amorphous germanium-silicon-antimony-selenium (29 at.% Ge, 13 at.% Si, 17 at.% Sb and 41 at.% Se) was studied in r²SCAN+D3 (remark: a learned potential made the glass), where its formation energy equals -0.109 eV atom⁻¹.
Within r²SCAN+D3, amorphous silicon-arsenic-tellurium (7 at.% Si, 22 at.% As and 71 at.% Te) (remark: a learned potential made the glass) is found to have a formation energy of 0.092 eV atom⁻¹.
amorphous Mg41Al35Ta17Si7 oxide was studied in r2SCAN (remark: a learned potential made the glass), where its formation energy equals -2.991 eV atom⁻¹.
amorphous silicon-arsenic-tellurium-selenium (10 at.% Si, 21 at.% As, 26.2 at.% Te and 42.8 at.% Se) was studied in r²SCAN+D3 (remark: a learned potential made the glass), where its formation energy equals -0.083 eV atom⁻¹.